Computed values

r²SCAN with HSE06 band edges gives interstitial Li (Li_i) in Li2Pt(IO3)6 (P3, trigonal) (remark: further charges may be stable) a zero-phonon line energy E_ZPL for capture of a hole by the defect with charge 0 of 2.35 eV, a reorganization energy for hole capture by the q = 0 defect of 1.04 eV, a ⟨ħω⟩ (h⁺ capture, initial q = 0) of 57 meV, a S (Huang–Rhys, lower bound) for h⁺ capture at q = 0 of 18.4, a classical NMP hole-capture barrier (initial charge state 0) of 0.41 eV and an emission maximum assuming radiative hole capture by a center of charge 0 of 1.31 eV.

r²SCAN with HSE06 band edges gives N incorporated on the O sublattice (N_O) in orthorhombic Al2Mo3O12 (site 8d at 0.02 0.18 0.42) a zero-phonon line energy E_ZPL for capture of an electron by the defect with charge 0 of 2.82 eV, a Franck–Condon relaxation energy on electron trapping by the 0 charge state of 0.95 eV, an average phonon energy ⟨ħω⟩ for electron trapping at a defect of charge 0 of 89 meV, a Huang–Rhys factor S (lower bound, electron capture, q = 0) of 10.6, a classical barrier for nonradiative electron capture in the 0 charge state of 0.93 eV and a vertical emission energy for radiative electron capture by the 0 state of 1.87 eV.